Calculated properties

According to r2SCAN meta-GGA, Ir2CuB2 (space group I4/mmm) has a V/N of 10.8 Å³ per atom.

According to r2SCAN meta-GGA, TiFe4Si3 (space group P4/mmm) has a V/N of 10.7 Å³ per atom.